With r2SCAN, we obtain for PrRh2B2C (I4/mmm) an average Bader charge of Pr of 1.78 e, an average Bader charge of Rh of -0.46 e, an average Bader charge of B of 0.75 e and an average Bader charge of C of -2.34 e.